## La6SbAs2P3 (C2/m)
r²SCAN+rVV10 results
normalized first moment of the occupied P 3p projected density of states about E_F: -1.74 eV

## SrLaTe2 (R-3m, rhombohedral)
r²SCAN+rVV10 results
normalized first moment of the occupied Te 5p projected density of states about E_F: -3.83 eV